Computed values

Crystal	Method	Size of the spin moment μ$_S$ per copper atom with spin-orbit interaction, neglecting 4f moments [μ_B]
Tl-1212 TlBa2PrCu2O7	r2SCAN	0.49